Within r2SCAN+rVV10, BaSr2CaSb2O in No. 107 is found to have an electron DOS mass mde of 0.32 m₀, a NC (300 K) of 4.5e+18 cm⁻³, an energy offset of the second conduction band from the first of 0.55 eV, a hole effective mass of 0.40 m₀, a density of states effective mass of holes of 1.4 m₀ and a VB effective density of states at 300 K of 4.3e+19 cm⁻³.